compound, space group, method, unit cell volume [Å³], number of formula units Z
Zn₃NiCsF₉, "P6̄c2, no. 188", PBE+U, 535.1, 2